First-principles data

Al2FePd6 (Fmmm) by DFT-r2SCAN => unit cell volume (36 atoms) 517.3 Å³
ScGe2 (Cmcm) by DFT-r2SCAN => unit cell volume (Z = 4) 220.7 Å³, volume per atom 18.39 Å³
β-Ga2O3 (C2/m) by r2SCAN+D3(BJ)-ATM => unit cell volume (Z = 4) 208.9 Å³, volume per atom 10.44 Å³
PdSnTe4 (C2/m) by HSE06+D3(BJ) => unit cell volume (12 atoms) 317.4 Å³, volume per atom 26.45 Å³